Computed values

Crystal	Space group	System	Theory	Result
WTeS	F-43m, #216	-	r²SCAN	net magnetic moment μ 0.11 μB per atom
ZrVGe	I4/mmm, #139	-	r²SCAN	maximum local magnetic moment 1.26 Bohr magnetons; magnetisation μ_0M 0.00 T; magnitude of the spin polarization at the Fermi level 0.00 %; FM stabilisation energy against the most favourable competing order -48 meV per magnetic atom
Sc3Co2Ga	P4/mmm, #123	-	r²SCAN	bulk modulus B 95 GPa
Ca5SeS4	C2/m, #12	at 300 K	r²SCAN	50% quantile of the κ_L-weighted phonon frequency distribution for a 100 nm grain size 111 cm-1; 90% quantile of the κ_L-weighted phonon frequency distribution for a 100 nm grain size 216 cm-1
Mg4Zn2S3Se3	P3m1, #156	on the lattice of Cd4Zn2S3Se3	CAM-B3LYP	calculated E_g^dir 5.622 eV
Mg6CdZnO8	P4/mmm, #123	point defect Li(Zn), in the growth that favours it most	r²SCAN with HSE06 band edges	formation energy (charge 0, Fermi level at VBM) 0.47 eV; formation energy (charge -1, Fermi level at VBM) 0.52 eV
Ba2MoO4	Immm, #71	-	r²SCAN+U	elastic modulus c44 47.9 GPa; elastic modulus c55 41.6 GPa; elastic modulus c66 65.4 GPa
SrBiVO5	P-1, #2	mobile electrons	HSE06 + spin-orbit coupling	900 K Seebeck coefficient when doped to 1e+18 carriers per cubic centimeter -764 μV K⁻¹; 900 K Seebeck coefficient when doped to 1e+19 carriers per cubic centimeter -566 μV K⁻¹; 900 K Seebeck coefficient when doped to 1e+20 carriers per cubic centimeter -367 μV K⁻¹; 900 K Seebeck coefficient when doped to 1e+21 carriers per cubic centimeter -166 μV K⁻¹